DFT results

1. rhombohedral PdAu<sub>2</sub>Zn<sub>2</sub> in R-3m: r2SCAN n(Pd 4d) per atom summed over filled states 9.6, centre of gravity of the occupied Pd 4d states with respect to the Fermi energy -2.94 eV, n(Au 5d) per atom summed over filled states 9.8, centre of gravity of the occupied Au 5d states with respect to the Fermi energy -4.92 eV, n(Zn 3d) per atom summed over filled states 10, centre of gravity of the occupied Zn 3d states with respect to the Fermi energy -7.64 eV
2. tetragonal Ba<sub>2</sub>ZnIn<sub>3</sub>Sn<sub>4</sub> in P-4m2: r2SCAN n(Ba 5p) per atom summed over filled states 6.0, centre of gravity of the occupied Ba 5p states with respect to the Fermi energy -14.65 eV, n(Zn 3d) per atom summed over filled states 10, centre of gravity of the occupied Zn 3d states with respect to the Fermi energy -7.51 eV, n(In 5s) per atom summed over filled states 1.2, centre of gravity of the occupied In 5s states with respect to the Fermi energy -6.13 eV
3. tetragonal Zr<sub>2</sub>NbGe<sub>2</sub> in P4/mbm: r2SCAN n(Ge 4p) per atom summed over filled states 2.9, centre of gravity of the occupied Ge 4p states with respect to the Fermi energy -3.16 eV
4. monoclinic Ba<sub>2</sub>Hg<sub>3</sub>Sn in Cm: r2SCAN n(Ba 5p) per atom summed over filled states 6.0, centre of gravity of the occupied Ba 5p states with respect to the Fermi energy -14.28 eV, n(Hg 5d) per atom summed over filled states 10, centre of gravity of the occupied Hg 5d states with respect to the Fermi energy -7.60 eV, n(Sn 5s) per atom summed over filled states 1.8, centre of gravity of the occupied Sn 5s states with respect to the Fermi energy -7.06 eV
5. tetragonal Eu<sub>4</sub>As<sub>2</sub>O in I4/mmm: r2SCAN+rVV10 n(As 4p) per atom summed over filled states 3.8, centre of gravity of the occupied As 4p states with respect to the Fermi energy -2.64 eV, n(O 2p) per atom summed over filled states 4.7, centre of gravity of the occupied O 2p states with respect to the Fermi energy -5.18 eV
6. monoclinic Ca<sub>4</sub>CuAu in C2/c: r2SCAN n(Cu 3d) per atom summed over filled states 9.9, centre of gravity of the occupied Cu 3d states with respect to the Fermi energy -3.07 eV, n(Au 5d) per atom summed over filled states 9.9, centre of gravity of the occupied Au 5d states with respect to the Fermi energy -4.77 eV
7. trirutile LiFe<sub>2</sub>F<sub>6</sub> in P4<sub>2</sub>nm: r2SCAN+U n(Fe 3d) per atom summed over filled states 5.8, occupied Fe 3d band center relative to the valence band maximum -5.47 eV, n(F 2p) per atom summed over filled states 5.7, occupied F 2p band center relative to the valence band maximum -5.22 eV
8. tetragonal La<sub>2</sub>PdO<sub>5</sub> in I4/m: r2SCAN n(La 5d) per atom summed over filled states 1.1, centre of gravity of the occupied La 5d states with respect to the Fermi energy -2.58 eV, n(La 4f) per atom summed over filled states 0.2, centre of gravity of the occupied La 4f states with respect to the Fermi energy -1.52 eV, n(Pd 4d) per atom summed over filled states 8.0, centre of gravity of the occupied Pd 4d states with respect to the Fermi energy -3.78 eV